DFT results

formula  space group  theory  ΔHf [eV per atom]  observed
MgCN2  I-42d  r²SCAN+rVV10  -0.25  MgCN2 (R-3m): formation enthalpy -60.3 kcal/mol, or -0.654 eV/atom (298 K)
CsKPdC2  P41212  r2SCAN meta-GGA  -0.03  -
perovskite SnCaO₃  -  RPBE  -2.04  -
NbHf₂LaN₄  No. 166  r2SCAN meta-GGA  -1.65  -
Sn₃SrS₄  No. 166  SevenNet-0 (machine-learned potential)  -0.82  -
ScTiHfN  P-3m1  r2SCAN meta-GGA  -1.00  -
CoFeCaC₂  No. 119  r2SCAN meta-GGA  -0.07  -
InTl₃TeSe₃  No. 8  r²SCAN+rVV10  -0.47  -